DFT results

Calculations on Ni5GeSb (space group P4/mmm) with DFT (r2SCAN) yield a density of states at the Fermi level of 0.55 per eV per atom.
Calculations on MgCrNi₆ (space group P4/mmm) with DFT (r2SCAN) yield a density of states at the Fermi level of 0.96 per eV per atom.
With DFT (r2SCAN), we obtain for La₂Ni₇Al₁₂ (space group P6̄) a density of states at the Fermi level of 0.31 per eV per atom.
With DFT (r2SCAN), we obtain for La₈PdGe₅ (space group I4̄) a density of states at the Fermi level of 0.34 per eV per atom.